Calculated properties

- TiCrC2 (R-3m): r²SCAN+rVV10 (remark: the magnetic order is undecided) net magnetic moment 0.00 μB/formula unit
- Nb3Os5H2 (Cmmm): r²SCAN net magnetic moment 0.00 μB/formula unit
- KNaLaTaO5 (P4/nmm): r²SCANh net magnetic moment 0.00 μB/formula unit
- LaFeC2 (Cc): HSE (remark: other calculations of this phase find no net moment) net magnetic moment 1.48 μB/formula unit